First-principles data

We ran r2SCAN meta-GGA on Hf2CoB2 (space group Cmmm) and found that its energy above the convex hull is 57 meV per atom, its cohesion energy is 6.72 eV per atom, its total DOS at the Fermi energy is 0.36 per eV per atom, its bare electronic specific heat coefficient γ is 4.25 mJ/(mol K²), its density is 11.69 g cm⁻³ and its ΔHf (incl. SOC) is -0.752 eV per atom. We ran PBEsol+DMFT on Fe2AlSi (space group Fm-3m) and found that its γ is 11.496 mJ/(mol K²). When CrFe5Cu2 (space group I4/mmm) is calculated with PBEsol+DMFT, the γ is 97.44 mJ/(mol K²). We ran PBEsol+DMFT on a (110) film of Ir2CoZn (about 8 Å thick, with Ru for the outermost Co) and found that its γ is 16.228 mJ/(mol K²). When β-Ti3Au (space group Pm-3n) is calculated with r2SCAN meta-GGA, the lowest optical phonon frequency at Γ (imaginary shown as negative) is 106.1 cm⁻¹, the average linear CTE at room temperature is 9.045 ×10⁻⁶ K⁻¹, the Grüneisen parameter at room temperature is 1.685, the Cp at room temperature is 96.84 J/(mol K) and the entropy at 298.15 K is 124.64 J/(mol K). We ran r2SCAN meta-GGA on TiCuAs2 (space group P4/nmm) and found that its energy above the convex hull is 82 meV per atom, its cohesion energy is 4.03 eV per atom, its total DOS at the Fermi energy is 0.47 per eV per atom, its bare electronic specific heat coefficient γ is 4.44 mJ/(mol K²) and its density is 6.97 g cm⁻³. When La3IrPt2Sn3 (space group P-62m) is calculated with r2SCAN meta-GGA, the energy above the convex hull is 0.0 meV per atom, the cohesion energy is 5.56 eV per atom, the total DOS at the Fermi energy is 0.30 per eV per atom, the bare electronic specific heat coefficient γ is 6.48 mJ/(mol K²), the density is 10.58 g cm⁻³ and the ΔHf (incl. SOC) is -1.095 eV per atom. We ran PBEsol+DMFT on ZrNiZnSi2 (space group I-4m2) and found that its γ is 3.140 mJ/(mol K²). We ran r2SCAN, harmonic on rhombohedral LaNiO3 and found that its r2SCAN vibrational entropy at 298 K is 109.0 J/(mol K), its maximum Γ-point phonon frequency ω_max (r²SCAN, no non-analytic term correction) is 564 cm⁻¹, its largest-magnitude imaginary frequency in the r2SCAN phonon spectrum (shown as negative, 0 if none) is 0 cm⁻¹, its r2SCAN frequency of the lowest optical mode at Γ (negative values denote imaginary frequencies) is 43 cm⁻¹, its first moment of the normalized r2SCAN phonon density of states is 298 cm⁻¹ and its DFT-r2SCAN zero point energy is 55.5 meV per atom. We ran r2SCAN meta-GGA on Zr4P3S (space group R-3m) and found that its energy above the convex hull is 83 meV per atom, its cohesion energy is 6.03 eV per atom, its total DOS at the Fermi energy is 0.42 per eV per atom, its bare electronic specific heat coefficient γ is 8.00 mJ/(mol K²) and its density is 5.48 g cm⁻³. When the (010) face of MoInO4 (space group Cmmm) (6.8 Å film) is calculated with PBEsol+DMFT, the γ is 29.934 mJ/(mol K²). When a-Si0.68Nb0.27La0.05Ox is calculated with r2SCAN+rVV10 (remark: a learned potential made the glass; the cells have voids), the vibrational entropy at 300 K is 2.00 k_B per atom and the E_ZPE is 92.8 meV per atom. We ran r2SCAN+U on CuCrSbO6 (space group P42nm) and found that its vibrational entropy at 50 K is 4.5 J/(mol K), its vibrational entropy at 100 K is 26.1 J/(mol K), its vibrational entropy at 200 K is 86.4 J/(mol K), its vibrational entropy at 298 K is 144.9 J/(mol K), its vibrational entropy at 600 K is 276.3 J/(mol K) and its vibrational entropy at 1000 K is 384.3 J/(mol K). When HfTaCo2Ir2Zn2 (space group P-4m2) is calculated with r2SCAN meta-GGA, the energy above the convex hull is 20 meV per atom, the cohesion energy is 5.62 eV per atom, the total DOS at the Fermi energy is 0.27 per eV per atom, the bare electronic specific heat coefficient γ is 5.04 mJ/(mol K²), the density is 14.32 g cm⁻³ and the ΔHf (incl. SOC) is -0.503 eV per atom. We ran PBEsol+DMFT on TiW5Al2 (space group P-4m2) and found that its γ is 9.792 mJ/(mol K²). When melilite-type Y2Be2SiO7 is calculated with r2SCAN meta-GGA, the isochoric heat capacity CV at T = 50 K is 17 J/(mol K), the isochoric heat capacity CV at T = 100 K is 62 J/(mol K), the isochoric heat capacity CV at T = 200 K is 142 J/(mol K), the isochoric heat capacity CV at T = 298 K is 194 J/(mol K), the isochoric heat capacity CV at T = 600 K is 262 J/(mol K) and the isochoric heat capacity CV at T = 1000 K is 284 J/(mol K).